Computed values

- Ir2LaZr2 in No. 139: PBEsol lowest zone-center optical phonon frequency (negative if imaginary) 75.31 cm-1
- B2BaO7Sb2 in No. 155: PBEsol lowest zone-center optical phonon frequency (negative if imaginary) 63.16 cm-1, one-third of the trace of the high-frequency dielectric tensor 4.349, directionally averaged long-wavelength refractive index 2.085, ne − no -0.294
- BiCuSeO in P4/nmm: r2SCAN lowest zone-center optical phonon frequency (negative if imaginary) 39.81 cm-1
- Hg3Mg3S4Te2 in No. 156: r2SCAN lowest zone-center optical phonon frequency (negative if imaginary) 16.14 cm-1
- Mn3Mo in Immm, -2.4% biaxial strain in the (001) plane: PBEsol lowest zone-center optical phonon frequency (negative if imaginary) 131.9 cm-1
- MnPd7 in No. 225: MACE-MPA-0 (machine-learned potential) (remark: not the ground state) lowest zone-center optical phonon frequency (negative if imaginary) 73.70 cm-1
- TeZn, applied [110]–[001] shear of +3%: r2SCAN lowest zone-center optical phonon frequency (negative if imaginary) 173.0 cm-1, one-third of the trace of the high-frequency dielectric tensor 7.862, directionally averaged long-wavelength refractive index 2.804 [experimental value: unstrained TeZn (F-43m): refractive index 3.1 (single crystal, at 590 nm); unstrained TeZn (cubic, F-43m): electronic permittivity 7.3 (300 K)]
- GaInTe in No. 156, ε_[0001] = -1%, uniaxial: r2SCAN lowest zone-center optical phonon frequency (negative if imaginary) 65.63 cm-1
- cubic perovskite LiO3Ta: SOGGA lowest zone-center optical phonon frequency (negative if imaginary) -225.1 cm-1, one-third of the trace of the high-frequency dielectric tensor 5.319, directionally averaged long-wavelength refractive index 2.306, ne − no 0.000 [experimental value: LiO3Ta (R3c): electronic permittivity 4.53 (single crystal, along c, 300 K, infrared reflectivity fit), refractive index 2.18, size of the birefringence 0.006 (single crystal, at 589 nm)]
- FLaO3Se in No. 2: SevenNet-0 (machine-learned potential) lowest zone-center optical phonon frequency (negative if imaginary) 41.39 cm-1
- BBr2KMgO3Zn in No. 146: SevenNet-l3i5 (machine-learned potential) lowest zone-center optical phonon frequency (negative if imaginary) 34.98 cm-1
- Hg3MgSe3Te in No. 156: MACE-MPA-0 (machine-learned potential) lowest zone-center optical phonon frequency (negative if imaginary) 22.12 cm-1
- As3SSc4 in No. 65, +2% (001) biaxial strain: r2SCAN lowest zone-center optical phonon frequency (negative if imaginary) 113.4 cm-1
- VPtGe in P21/m: r2SCAN lowest zone-center optical phonon frequency (negative if imaginary) 99.51 cm-1
- N2SiZn in No. 160: PBEsol lowest zone-center optical phonon frequency (negative if imaginary) 164.0 cm-1
- Br5K2P in No. 107, in the unit cell of K2PCl5: r2SCAN+D3(BJ) lowest zone-center optical phonon frequency (negative if imaginary) -25.35 cm-1, one-third of the trace of the high-frequency dielectric tensor 4.197, directionally averaged long-wavelength refractive index 2.049, ne − no -0.299
- Ag2AlGaS6Zn2 in No. 1: r2SCAN lowest zone-center optical phonon frequency (negative if imaginary) 45.07 cm-1
- K2Se4TaTl in No. 121, in the unit cell of Rb2TlTaSe4: r2SCAN+D3(BJ)-ATM lowest zone-center optical phonon frequency (negative if imaginary) 34.77 cm-1, one-third of the trace of the high-frequency dielectric tensor 4.665, directionally averaged long-wavelength refractive index 2.160, ne − no 0.349
- C2H12Ga2N2 in P21/c, at 8 GPa: rVV10 lowest zone-center optical phonon frequency (negative if imaginary) 48.12 cm-1
- CaNiPdSi2 in No. 119: HSE06 lowest zone-center optical phonon frequency (negative if imaginary) 132.5 cm-1
- Co3Ga4Mn in No. 123, ε_[001] = +3%, uniaxial: PET-OMat-S (machine-learned potential) (remark: doubtful: it relaxed to a cell whose proportions differ from the given one's by over 8%) lowest zone-center optical phonon frequency (negative if imaginary) 76.65 cm-1
- Hg2Mg2S5Zn in No. 160, -0.75% (11-20) biaxial strain: MACE-MPA-0 (machine-learned potential) lowest zone-center optical phonon frequency (negative if imaginary) 22.18 cm-1
- La3PS2 in No. 71, in the unit cell of Y3PS2: HSE06 lowest zone-center optical phonon frequency (negative if imaginary) 94.29 cm-1
- AsB2P in No. 115, under biaxial strain of +1.5% in the (100) plane, other dimensions fixed: HSE06 lowest zone-center optical phonon frequency (negative if imaginary) 261.6 cm-1
- KLuS2 in No. 166, in the unit cell of KInS2: PBEsol lowest zone-center optical phonon frequency (negative if imaginary) 103.1 cm-1
- FHK in No. 12: r2SCAN lowest zone-center optical phonon frequency (negative if imaginary) 68.65 cm-1, one-third of the trace of the high-frequency dielectric tensor 1.784, directionally averaged long-wavelength refractive index 1.336
- Mo2NiSi2 in P4/mbm: PET-OMat-S (machine-learned potential) lowest zone-center optical phonon frequency (negative if imaginary) 118.9 cm-1
- AgAlZr in No. 107: PBEsol lowest zone-center optical phonon frequency (negative if imaginary) 120.8 cm-1, ρph(300 K) in the ab plane 14.68 μΩ·cm, c-axis ρe-ph at 300 K 18.62 μΩ·cm, total EPC strength λ 0.228, electron mean free path at 300 K 11.17 nm
- GeMnZn in No. 129, in the unit cell of MgMnGe: PBEsol lowest zone-center optical phonon frequency (negative if imaginary) 85.51 cm-1
- Co2Fe3 in C2/m, +2.4% biaxial strain in the (001) plane, other dimensions held: r2SCAN lowest zone-center optical phonon frequency (negative if imaginary) 158.1 cm-1
- ordered In0.25Ga0.75P in No. 156: r2SCAN lowest zone-center optical phonon frequency (negative if imaginary) 54.14 cm-1
- 1T-S2Ti, applied [1-100]–[11-20] shear of +3.6%: vdW-DF-cx lowest zone-center optical phonon frequency (negative if imaginary) 164.7 cm-1